tetragonal VW₂ (I4/mmm) by HSE06 -> lowest zone-center optical phonon frequency (negative if imaginary) 162.4 cm⁻¹
monoclinic CsKCdO₂ (C2/m) by PBEsol -> lowest zone-center optical phonon frequency (negative if imaginary) 39.70 cm⁻¹, mean electronic dielectric constant ε∞ 4.088, static refractive index n(0) averaged over directions 2.022
monoclinic PtSeSO₈ (Cm), (010) in-plane biaxial strain of +0.8% by r²SCAN+D3(BJ) -> lowest zone-center optical phonon frequency (negative if imaginary) 75.25 cm⁻¹
cubic MgZrAuAg (F-43m) by SevenNet-0 (machine-learned potential) -> lowest zone-center optical phonon frequency (negative if imaginary) 69.34 cm⁻¹